Computed values

crystal	space group	system	method	remark	result
AgF	P6_3/mmc, #194	+2.4% biaxial strain in the (0001) plane, other dimensions held	r2SCAN	without LO-TO splitting	ω_max(Γ) 318 cm-1
MgCd2Zn2Te5	Imm2	-	PBEsol	without LO-TO splitting	ω_max(Γ) 282 cm-1
Al4N3As	Pmm2, #25	-	HSE06	-	minimum optical phonon frequency ω_min at the Γ point (imaginary modes negative) 129.7 cm-1
Rb2CuPdF6	I4/mmm	-	r²SCAN+U	-	Cu quadrupolar coupling constant C_Q (absolute value) 122 MHz; max. NQR freq. (Cu) 61.0 MHz
K2Cu(SO4)2·6H2O	P21/c	-	r2SCAN	-	heat of formation -1.32 eV per atom
YPt2/GaN(000-1) interface	-	-	r2SCAN	-	specific interfacial energy 1.43 J/m2
NbAu3Te4	P-43m, #215	-	r²SCAN+rVV10	-	gold phonon band centre 74 cm-1; niobium phonon band centre 188 cm-1; tellurium phonon band centre 124 cm-1
Zn2Cu3Ni3	Pmmm, #47	-	r2SCAN	-	heat of formation -0.11 eV per atom
AlZnAgSe3	Cm, #8	-	r²SCAN+D3(BJ)	-	heat of formation -0.73 eV per atom
TiRhSr2O6	Fm-3m, #225	-	HSE06	-	largest sphere-integrated Rh moment magnitude 0.48 Bohr magnetons
GaNi2Ca	R-3m, #166	-	r2SCAN	-	number of electrons in occupied 3d states per Ni atom 9.0; DOS-weighted average of E − E_F over occupied Ni 3d states -1.79 eV; number of electrons in occupied 4s states per Ga atom 1.4; DOS-weighted average of E − E_F over occupied Ga 4s states -7.05 eV; number of electrons in occupied 4p states per Ga atom 2.9; DOS-weighted average of E − E_F over occupied Ga 4p states -2.93 eV
USi3	Pm-3m, #221	-	r2SCAN	-	bulk modulus B 122 GPa